{"compound": "GdCo2Ge2", "space_group": "I4/mmm", "method": "r²SCAN", "maximum spin moment within an atomic sphere [μ_B]": 7.13}